compound & case & method & remark & highest stable charge [e] \\
\hline
α-Al2O3 & substitutional C impurity at the O site next to a substitutional C impurity at the Al site & HSE06 hybrid DFT & the host may rearrange around C_Al–C_O(+7); C_Al–C_O(+7) may not be converged; a level of C_Al–C_O may be missing; shallow levels aren't counted & 7 \\